Task: estimate the r2SCAN result for monoclinic Ba3MgAg3 (space group C2/m).
Answer: bulk modulus 23 GPa

Q: What does r²SCAN+rVV10 give for orthorhombic Ba2SrTe3 (space group Immm)?
A: The bulk modulus is 34 GPa.

Q: What does r2SCAN give for tetragonal Ta4NiGa (space group P4/mcc)?
A: The bulk modulus is 214 GPa.

Task: estimate the r2SCAN result for rhombohedral Zr3Pd4 (space group R-3).
Answer: bulk modulus 156 GPa

Task: estimate the r²SCAN+rVV10 result for rhombohedral Ba8Pt3Ag (space group R-3m).
Answer: bulk modulus 14 GPa

Task: estimate the r2SCAN result for tetragonal Hf2NbIn (space group P4/mmm).
Answer: bulk modulus 115 GPa

Task: estimate the r2SCAN result for GdAu3O6 (space group I41/a).
Answer: bulk modulus 98 GPa

Q: What does PBEsol give for tetragonal Ir2PdGe3 (space group P4/mmm)?
A: The bulk modulus is 188 GPa.